Simulation summary

| compound | symmetry | theory | cell volume [Å³] | number of formula units Z |
|---|---|---|---|---|
| Ti2Co3Sn | P-3m1 | r2SCAN | 164.9 | 2 |